With G0W0+BSE, we obtain for CrVO4-type InPO4 (Cmcm) a n_BSE(589 nm) of 1.797. Measurements on InPO4 (Cmcm) find a refractive index of 1.623 (orthorhombic, greatest principal value).
Calculations on ZnCuNi3La (P2/m) with r2SCAN yield a real dielectric function ε_1(633 nm) of -8.1 and an Im(ε) at 633 nm of 19.
With r2SCAN, we obtain for Sr2ZnSn2 (C2/m) an unscreened Drude plasma frequency ħω_p of 1.35 eV, a minimum unscreened ħω_p over polarizations of 1.05 eV, an energy of the lowest plasmon mode of 11.46 eV, a total solar absorptance of an opaque surface of 50 %, a fraction of daylight transmitted by a 10-nm-thick film of 18 % and a width of the hyperbolic region of 0.00 eV.
With r2SCAN, we obtain for CaPt5 (P6/mmm) (remark: without LO-TO splitting) a highest-frequency Γ mode without LO–TO splitting of 229 cm^-1.
With HSE06, we obtain for TiBaF6 (Fm-3m) a theoretical density of 2.791 g cm⁻³, a mean nearest-neighbour distance of 1.958 Å, a length of lattice vector a of 8.929 Å and an average distance from the Ba site to its 6 nearest neighbors of 2.598 Å.
With r2SCAN, we obtain for AlScO3 (R3c) a theoretical density of 4.08 g cm⁻³, an energy relative to the most stable decomposition products of 55 meV atom⁻¹ and an atomization energy per atom of 6.76 eV/atom. When AlScO3 (perovskite, Pnma) is measured, the density is 4.28 g/cm³.
With r²SCAN+rVV10, we obtain for La3AuGeSe7 (P63) an avg. Bader charge (La) of 1.86 e, an avg. Bader charge (Au) of -0.15 e, an avg. Bader charge (Ge) of 1.03 e and an avg. Bader charge (Se) of -0.92 e.
With GW (G0W0@r²SCAN), we obtain for ScMoF6 (Fm-3m) a calculated direct gap E_g^dir of 5.84 eV, a calculated energy gap including spin-orbit interaction of 5.71 eV, a renormalisation factor Z at the valence-band maximum of 0.77 and a quasiparticle renormalization factor Z at the CBM of 0.78.